First-principles data

DFT (r2SCAN) run on rutile-type zinc fluoride finished: modulus of rigidity (G) = 37.6 GPa, E-modulus = 102 GPa; vs observed: shear modulus 39.4 GPa
DFT (r2SCAN) run on N2TeZr2 (Immm, no. 71) finished: modulus of rigidity (G) = 51.2 GPa, E-modulus = 134 GPa, Poisson's ratio = 0.31, theoretical density = 5.71 g/cc, K = 116 GPa, universal elastic anisotropy index = 2.7
DFT (r2SCAN) run on Ti2IrAu (P4/mmm) finished: modulus of rigidity (G) = 66.9 GPa, E-modulus = 179 GPa, Poisson's ratio = 0.34, theoretical density = 12.7 g/cc, K = 186 GPa, universal elastic anisotropy index = 0.82
DFT (r2SCAN) run on MnSc2Se4 (C2/m, no. 12) finished: modulus of rigidity (G) = 31.5 GPa, E-modulus = 79.5 GPa, Poisson's ratio = 0.26, theoretical density = 4.74 g/cc, K = 55.7 GPa, universal elastic anisotropy index = 0.34
DFT (r2SCAN) run on Ba6Ir5Ni5O30Rb4 (P-3m1, no. 164) finished: modulus of rigidity (G) = 49 GPa, E-modulus = 127 GPa
DFT (r2SCAN) run on BCa2Pd6Sb (R-3m, no. 166) finished: modulus of rigidity (G) = 34.9 GPa, E-modulus = 93.9 GPa, Poisson's ratio = 0.34, theoretical density = 7.56 g/cc, K = 100 GPa, universal elastic anisotropy index = 0.72
DFT (r2SCAN) run on B4NbZr (P6/mmm, no. 191) finished: modulus of rigidity (G) = 228 GPa, E-modulus = 533 GPa, Poisson's ratio = 0.17, theoretical density = 6.47 g/cc, K = 268 GPa, universal elastic anisotropy index = 0.18
DFT (r2SCAN) run on Ba2Rh3Sn (R-3m, no. 166) finished: modulus of rigidity (G) = 34.3 GPa, E-modulus = 91.0 GPa, Poisson's ratio = 0.33, theoretical density = 8.80 g/cc, K = 85.4 GPa, universal elastic anisotropy index = 0.53
DFT (r2SCAN) run on Ti4Zn3Al (Pmmm) finished: modulus of rigidity (G) = 67.7 GPa, E-modulus = 170 GPa, Poisson's ratio = 0.25, theoretical density = 5.53 g/cc, K = 115 GPa, universal elastic anisotropy index = 1.5
DFT (r2SCAN) run on SrZnIn2Sn (I4mm) finished: modulus of rigidity (G) = 19.4 GPa, E-modulus = 51.1 GPa, Poisson's ratio = 0.32, theoretical density = 6.26 g/cc, K = 46.1 GPa, universal elastic anisotropy index = 0.54
DFT (r2SCAN) run on BaFS (C2/m, no. 12) finished: modulus of rigidity (G) = 23.2 GPa, E-modulus = 59.9 GPa, Poisson's ratio = 0.29, theoretical density = 4.57 g/cc, K = 47.1 GPa, universal elastic anisotropy index = 0.46
r2SCAN+rVV10 run on Sn2SeS (Pmc21) finished: modulus of rigidity (G) = 20.7 GPa, E-modulus = 51.0 GPa, Poisson's ratio = 0.23, theoretical density = 5.57 g/cc, K = 29.8 GPa, universal elastic anisotropy index = 1.6
r2SCAN+rVV10 run on PSTh (P4/nmm, no. 129) finished: modulus of rigidity (G) = 53 GPa, E-modulus = 138 GPa
r2SCAN+rVV10 run on C18H12F4I2N2 (P-1, no. 2) finished: modulus of rigidity (G) = 7.4 GPa, E-modulus = 19.0 GPa, Poisson's ratio = 0.28, theoretical density = 2.22 g/cc, K = 10.9 GPa, universal elastic anisotropy index = 14
DFT (r2SCAN) run on AgIn4Sc5 (P4/mmm, no. 123) finished: modulus of rigidity (G) = 32.8 GPa, E-modulus = 85.7 GPa, Poisson's ratio = 0.31, theoretical density = 6.01 g/cc, K = 73.7 GPa, universal elastic anisotropy index = 3.0
DFT (r2SCAN) run on C2STi3 (P6_3/mmc, no. 194) finished: modulus of rigidity (G) = 155 GPa, E-modulus = 373 GPa
DFT (r2SCAN) run on Mg2AuGa (P4/mmm) finished: modulus of rigidity (G) = 23.0 GPa, E-modulus = 62.2 GPa, Poisson's ratio = 0.35, theoretical density = 7.29 g/cc, K = 70.1 GPa, universal elastic anisotropy index = 5.5
DFT (r2SCAN) run on VCrMnGa (F-43m) finished: modulus of rigidity (G) = 104 GPa, E-modulus = 246 GPa, Poisson's ratio = 0.19, theoretical density = 7.27 g/cc, K = 131 GPa, universal elastic anisotropy index = 0.37
r2SCAN+rVV10 run on CsI4In (P2_1/c, no. 14) finished: modulus of rigidity (G) = 4.4 GPa, E-modulus = 11.7 GPa, Poisson's ratio = 0.31, theoretical density = 4.56 g/cc, K = 10.3 GPa, universal elastic anisotropy index = 1.5
r2SCAN+U+rVV10 run on (NH4)2CrF5·6H2O (P-3c1) finished: modulus of rigidity (G) = 10.8 GPa, E-modulus = 28.8 GPa, Poisson's ratio = 0.34, theoretical density = 1.81 g/cc, K = 29.2 GPa, universal elastic anisotropy index = 1.5; vs observed: (NH4)2CrF5(H2O)6 (C2/c): density 1.7 g/cm³ (single crystal)
DFT (r2SCAN) run on CuHfIr (Cmcm, no. 63) finished: modulus of rigidity (G) = 68.1 GPa, E-modulus = 183 GPa, Poisson's ratio = 0.34, theoretical density = 15 g/cc, K = 196 GPa, universal elastic anisotropy index = 0.15
r2SCAN+U run on NiReF6 (R-3) finished: modulus of rigidity (G) = 28.7 GPa, E-modulus = 68.2 GPa, Poisson's ratio = 0.19, theoretical density = 5.94 g/cc, K = 33.2 GPa, universal elastic anisotropy index = 3.2
DFT (r2SCAN) run on AlBaMg11 (C2/m, no. 12) finished: modulus of rigidity (G) = 26.4 GPa, E-modulus = 63.8 GPa, Poisson's ratio = 0.21, theoretical density = 2.24 g/cc, K = 36.8 GPa, universal elastic anisotropy index = 0.20
r2SCAN+rVV10 run on BeK4P2 (R-3m, no. 166) finished: modulus of rigidity (G) = 8.9 GPa, E-modulus = 23.3 GPa, Poisson's ratio = 0.31, theoretical density = 1.71 g/cc, K = 20.0 GPa, universal elastic anisotropy index = 2.1
r2SCAN+rVV10 run on C12H26Cl2N2O2 (P-1, no. 2) finished: modulus of rigidity (G) = 7.3 GPa, E-modulus = 18.9 GPa, Poisson's ratio = 0.30, theoretical density = 1.41 g/cc, K = 13.9 GPa, universal elastic anisotropy index = 1.8
r2SCAN+rVV10 run on CoPdTe4 (C2/m, no. 12) finished: modulus of rigidity (G) = 27.6 GPa, E-modulus = 71.1 GPa, Poisson's ratio = 0.29, theoretical density = 7.94 g/cc, K = 50.3 GPa, universal elastic anisotropy index = 1.4
DFT (r2SCAN) run on AuPd4W (Pmmm, no. 47) finished: modulus of rigidity (G) = 76.4 GPa, E-modulus = 204 GPa, Poisson's ratio = 0.34, theoretical density = 14.6 g/cc, K = 207 GPa, universal elastic anisotropy index = 0.66
DFT (r2SCAN) run on Ag3Ge2P6Sn3 (I-43m, no. 217) finished: modulus of rigidity (G) = 31 GPa, E-modulus = 79 GPa
DFT (r2SCAN) run on La6InSi2 (Immm) finished: modulus of rigidity (G) = 20.8 GPa, E-modulus = 53.6 GPa, Poisson's ratio = 0.29, theoretical density = 5.88 g/cc, K = 41.6 GPa, universal elastic anisotropy index = 0.18
DFT (r2SCAN) run on 3R-copper indium oxide finished: modulus of rigidity (G) = 39.5 GPa, E-modulus = 108 GPa, Poisson's ratio = 0.37, theoretical density = 6.39 g/cc, K = 133 GPa, universal elastic anisotropy index = 2.4
r2SCAN+rVV10 run on Ba5Fe4S11 (Pmn2_1, no. 31) finished: modulus of rigidity (G) = 15.9 GPa, E-modulus = 42.2 GPa, Poisson's ratio = 0.33, theoretical density = 4.08 g/cc, K = 40.5 GPa, universal elastic anisotropy index = 1.1
DFT (r2SCAN) run on Co2NiPd (P4/nmm, no. 129) finished: modulus of rigidity (G) = 87.9 GPa, E-modulus = 230 GPa, Poisson's ratio = 0.31, theoretical density = 9.91 g/cc, K = 202 GPa, universal elastic anisotropy index = 1.2